Calculated properties

- hexagonal Au1 Li1 (space group P63/mmc): WC DOS near E_F (about ±0.2 eV) 0.242 states/eV per atom
- AlB2-type vanadium diboride: DFT-PBEsol DOS near E_F (about ±0.2 eV) 0.393 states/eV per atom, mean Fermi velocity ⟨v_F⟩ 5.021 10⁵ m/s, directionally averaged bare plasma frequency 6.166 eV, unscreened plasma energy in the basal plane 5.883 eV, c-axis unscreened plasma energy 6.696 eV, product of resistivity and electron mean free path, averaged over directions 7.102 10⁻¹⁶ Ω m²
- cubic Ni2 Pb1 V1 (space group Fm-3m): revPBE DOS near E_F (about ±0.2 eV) 1.400 states/eV per atom, mean Fermi velocity ⟨v_F⟩ 1.727 10⁵ m/s, electron spin polarization in an energy window around E_F 47.09 %, maximum local spin moment 1.743 Bohr magnetons
- cubic YB6 (yttrium hexaboride) (space group Pm-3m), external pressure of 7.5 GPa: DFT-PBEsol DOS near E_F (about ±0.2 eV) 0.117 states/eV per atom
- rhombohedral C1 Nb1 W1 (space group R3m): DFT-PBEsol DOS near E_F (about ±0.2 eV) 0.590 states/eV per atom, mean Fermi velocity ⟨v_F⟩ 5.062 10⁵ m/s, Hill-averaged shear modulus G_H 82.20 GPa, Young's modulus E in the Hill approximation 224.2 GPa, elastic tensor component C11 462.6 GPa, elastic tensor component C12 145.1 GPa
- Ti2InC (space group P63/mmc), at 10 GPa: DFT (r2SCAN) DOS near E_F (about ±0.2 eV) 0.281 states/eV per atom
- D022 niobium trialuminide, external pressure of 5 GPa: DFT-PBE DOS near E_F (about ±0.2 eV) 0.128 states/eV per atom
- LiPdGa2 (space group Fm-3m): revTPSS DOS near E_F (about ±0.2 eV) 0.220 states/eV per atom, mean Fermi velocity ⟨v_F⟩ 10.82 10⁵ m/s
- TaTiGe2Si2 (space group F222), on the lattice of HfTiGe2Si2: DFT-PBEsol DOS near E_F (about ±0.2 eV) 0.318 states/eV per atom, directionally averaged bare plasma frequency 4.235 eV, product of resistivity and electron mean free path, averaged over directions 18.90 10⁻¹⁶ Ω m²
- tetragonal Hf2 Pd1 (space group I4/mmm): DFT-PBE DOS near E_F (about ±0.2 eV) 0.661 states/eV per atom, mean Fermi velocity ⟨v_F⟩ 4.476 10⁵ m/s
- ZrAl3 (space group Pm-3m), on the lattice of ZrIr3: DFT-PBEsol DOS near E_F (about ±0.2 eV) 0.406 states/eV per atom, mean Fermi velocity ⟨v_F⟩ 7.540 10⁵ m/s, Hill-averaged shear modulus G_H 100.6 GPa, Young's modulus E in the Hill approximation 250.1 GPa, elastic tensor component C11 270.3 GPa, elastic tensor component C12 108.0 GPa; vs measured: unstrained ZrAl3 (phase not stated): Young's modulus 196 GPa (phase of the measured sample not explicitly stated)
- rock-salt columbium carbide (space group Fm-3m), (001) in-plane biaxial strain of +2%: PBEsol+SOC DOS near E_F (about ±0.2 eV) 0.372 states/eV per atom, mean Fermi velocity ⟨v_F⟩ 7.929 10⁵ m/s